{"compound": "Ag2BrCl", "space_group": "P4/mmm", "method": "GFN1-xTB (tight binding)", "cell volume V [Å³]": 94.08, "number of formula units Z": 1, "volume per atom [Å³]": 23.52}
{"compound": "Sr2UF8", "space_group": "C2/m", "method": "r²SCAN+U", "cell volume V (22 atoms) [Å³]": 303.8}
{"compound": "Cs2RbGa9", "space_group": "I-4m2", "method": "DFT-r2SCAN", "cell volume V (24 atoms) [Å³]": 613.2, "volume per atom [Å³]": 25.55}
{"compound": "BaZnOSe", "space_group": "P3m1", "method": "DFT-r2SCAN", "cell volume V [Å³]": 91.78, "number of atoms in the cell": 4}
{"compound": "YZr5N6", "space_group": "C2/m", "method": "PET-OMat-S (machine-learned potential)", "cell volume V [Å³]": 299.3, "number of formula units Z": 2, "volume per atom [Å³]": 12.47}
{"compound": "K2MgSnCl6", "space_group": "P21/c", "method": "r²SCAN+rVV10", "cell volume V (20 atoms) [Å³]": 533.8}
{"compound": "CaCO3", "space_group": "R3m", "method": "DFT-r2SCAN", "cell volume V (hexagonal axes, 15 atoms) [Å³]": 169.9}
{"compound": "LiGeSbTe3", "space_group": "Cm", "method": "r²SCAN+rVV10", "cell volume V [Å³]": 333.8, "number of formula units Z": 2}
{"compound": "CsTlCu2Br4", "space_group": "I222", "method": "DFT-HSE06", "remark": "doubtful: it relaxed to a cell whose proportions differ from the given one's by over 8%", "cell volume V [Å³]": 601.7, "number of atoms in the cell": 16}
{"compound": "Ti3Mn2Hg", "space_group": "P4/mmm", "method": "DFT-r2SCAN", "cell volume V (Z = 1) [Å³]": 96.36}
{"compound": "alpha-P3N5", "space_group": "C2/c", "method": "DFT-r2SCAN", "cell volume V (32 atoms) [Å³]": 394.2}
{"compound": "L12 Zr3Al", "method": "DFT-PBE", "cell volume V [Å³]": 84.04, "number of formula units Z": 1}